{"formula": "Hf2WTiO8", "sg": "Pm", "case": "Cl substitutional on O (Cl_{O}) (site 6 of 8), 1 in 16", "xc": "hybrid DFT (HSE06)", "remark": "doubtful: it includes the strain energy of another functional's geometry", "energy of substitution [eV]": 3.38}
{"formula": "Hg2GeSe4", "sg": "I-4", "case": "CB electrons", "xc": "HSE06+SOC", "maximum S²σ/τ at 300 K [×10¹⁰ W/(m K² s)]": 1.3, "maximum S²σ/τ at 600 K [×10¹⁰ W/(m K² s)]": 3.6, "maximum S²σ/τ at 900 K [×10¹⁰ W/(m K² s)]": 6.5}
{"formula": "ZnAl2Se3S", "sg": "P1", "case": "at 600 K", "xc": "DFT (r2SCAN)", "frequency at 50% cumulative lattice thermal conductivity [cm-1]": 45, "frequency at 90% cumulative lattice thermal conductivity [cm-1]": 74}
{"formula": "BaFePtO6", "sg": "P-31c", "xc": "MACE-MPA-0 (machine-learned potential)", "min. optical phonon freq. at Γ (imag. as negative) [cm-1]": 47.67}
{"formula": "MnFe2Ge", "case": "(110)-oriented slab, about 8 Å thick", "xc": "PBEsol+DMFT", "largest local d moment surviving at long times in the paramagnet [μB]": 3.008, "maximum equal-time d-shell moment [μB]": 3.299}
{"formula": "BaCu2Te2", "sg": "I4/mmm", "xc": "hybrid DFT (HSE06)", "calculated electronic band gap [eV]": 0.76}
{"formula": "Cs8Ga11", "sg": "R-3c", "xc": "DFT (r2SCAN)", "⟨q_Bader⟩(Cs) [e]": 0.65, "⟨q_Bader⟩(Ga) [e]": -0.45}
{"formula": "Fe5Pt6Ga", "sg": "Immm", "xc": "DFT (r2SCAN)", "Ga local moment [μB]": -0.03}
{"formula": "CsBe2ScAl6V2O18(0001)", "sg": "R-3m", "xc": "DFT (r2SCAN)", "E_vac − E_VBM (semilocal DFT) [eV]": 5.97, "surface electron affinity (semilocal DFT) [eV]": 2.89}
{"formula": "TaNi", "sg": "P4/nmm", "case": "-0.75% biaxial strain in the (001) plane", "xc": "PET-MAD-S 1.6 (machine-learned potential)", "remark": "without LO-TO splitting", "highest optical phonon frequency at Γ [cm-1]": 232}
{"formula": "substitutional B on the Si site at the CaF2/Si(111) interface", "case": "1.95×10¹⁴ per cm²", "xc": "DFT (r2SCAN)", "remark": "an idealized interface; this method failed its lab check", "ΔE_seg (bulk Si → interface) [eV]": 0.04}
{"formula": "GeS2(001) (P2_1/c)/AgScSe2(10-10) (P-3m1)", "xc": "r2SCAN+rVV10", "interface separation energy [J m⁻²]": 0.205, "minimum distance across the interface d_min [Å]": 3.22, "interfacial dipole energy [eV]": -0.397}
{"formula": "Ag3PSe4", "sg": "Pmn2_1", "xc": "HSE06+SOC", "a-axis Seebeck coefficient α_a (undoped, T = 900 K) [μV K⁻¹]": -426, "intrinsic Seebeck coefficient along the b axis at 900 K [μV K⁻¹]": -741, "intrinsic S_cc(900 K) [μV K⁻¹]": -575}
{"formula": "K2TcI4Cl2", "sg": "C2/m", "xc": "r2SCAN+rVV10", "Tc spin moment magnitude (with SOC) [μB]": 2.07}
{"formula": "ScCoAl5", "sg": "P4/mmm", "case": "at 300 K", "xc": "DFT (r2SCAN)", "frequency at 50% cumulative lattice thermal conductivity [cm-1]": 113, "frequency at 90% cumulative lattice thermal conductivity [cm-1]": 248}
{"formula": "Sr7Y6SeF30", "sg": "R-3", "xc": "DFT (r2SCAN)", "d_NN(Y–F) [Å]": 2.27, "d_NN(Sr–F) [Å]": 2.49, "d_NN(Y–Se) [Å]": 2.95}
{"formula": "CrN2", "sg": "P6_3/mmc", "xc": "r2SCAN shifted to the HSE06 gap", "calculated absorption onset relative to the band gap [eV]": 0.00, "direct-transition absorption onset at α = 10 × 10⁴ cm⁻¹ [eV]": 1.08, "direct absorption coefficient at 589 nm [per μm]": 36, "ideal solar conversion efficiency of a 0.5 micron thick PV cell without phonon-assisted absorption [%]": 23.9}
{"formula": "CrOCl", "case": "atomically thin sheet, +1% uniaxial strain in its plane, at right angles to a shortest lattice vector", "xc": "PBEsol+U", "conduction band minimum below the vacuum level [eV]": 5.15}
{"formula": "ScPdZn2", "sg": "Fm-3m", "xc": "DFT (r2SCAN)", "Sc 3d PDOS at E_F (states/eV/Sc atom)": 0.87, "Pd 4d PDOS at E_F (states/eV/Pd atom)": 0.15, "Zn 3d PDOS at E_F (states/eV/Zn atom)": 0.008}
{"formula": "Tl2MnSnTe4", "sg": "I-42m", "case": "at 300 K", "xc": "r2SCAN+rVV10", "frequency at 50% cumulative lattice thermal conductivity [cm-1]": 23, "frequency at 90% cumulative lattice thermal conductivity [cm-1]": 172}
{"formula": "GdMgAu", "sg": "P-62m", "xc": "DFT (r2SCAN)", "EFG tensor eigenvalue V_zz for Gd [×10²¹ V/m²]": 5.31, "absolute value of eQV_zz/h at the gadolinium nucleus [MHz]": 163, "highest Gd NQR frequency [MHz]": 81.5, "EFG tensor eigenvalue V_zz for Mg [×10²¹ V/m²]": 0.42, "Mg quadrupolar asymmetry parameter η_Q": 0.40}
{"formula": "Ag13(AsO4)3I4", "sg": "P21/m", "xc": "DFT (r2SCAN)", "oxygen 2p occupation number per atom": 5.0, "band center ε_2p − E_VBM of occupied O states [eV]": -3.61, "iodine 5p occupation number per atom": 5.3, "band center ε_5p − E_VBM of occupied I states [eV]": -2.86}
{"formula": "CoSi2–Si(001) interface, with Be segregation", "xc": "r2SCAN with HSE06 band edges", "remark": "this method failed its lab check", "n-type Schottky barrier height [eV]": 0.54, "p-type Schottky barrier height [eV]": 0.58}
{"formula": "PaPt2Al", "sg": "Fm-3m", "xc": "DFT (r2SCAN)", "total magnetic moment per atom [μB/atom]": 0.00}